Computed values

| Crystal | Space group | Method | Remark | Total magnetic moment per formula unit [μB] |
|---|---|---|---|---|
| La5LuYSc3Al5SiO23N | C2 | HSE06 hybrid DFT | - | 0.00 |
| KCdP | P6₃/mmc, No. 194 | r2SCAN meta-GGA | - | 0.00 |
| La₁₄Ti₁₂O₄₅ | P1, No. 1 | r²SCANh | - | 0.00 |
| KAuO₂ | Cmcm, No. 63 | r2SCAN meta-GGA | - | 0.00 |
| Cs₂K₃PuO₆ | C2/m, No. 12 | r2SCAN meta-GGA | - | 1.00 |
| Ba2MgO3 | Immm | r2SCAN meta-GGA | - | 0.00 |
| Ga₃Al₅ | Im-3m, No. 229 | r²SCAN+rVV10 | - | 0.00 |
| MgPtGe | Pnma, No. 62 | r2SCAN meta-GGA | - | 0.00 |
| CrZn₂Te₃ | Imm2, No. 44 | WC | another spin order may be lower | 4.00 |
| Li₁₁Cd₇Sn₂As₈ | P-4m2, No. 115 | r²SCAN+rVV10 | - | 0.00 |
| WAsS₂ | P3, No. 143 | r²SCAN+rVV10 | - | 0.00 |
| PbZn(SCN)₄ | C2, No. 5 | r2SCAN meta-GGA | - | 0.00 |
| Ca₅Pb₃ | P6₃/mcm, No. 193 | r²SCAN+rVV10 | - | 0.00 |
| UWO₆ | R-3, No. 148 | HSE06+D3 | - | 0.00 |
| double perovskite Sr₂LuBiO₆ | - | r2SCAN meta-GGA | - | 0.00 |
| YCoS₃ | Pm-3m, No. 221 | WC+SOC | doubtful | 0.31 |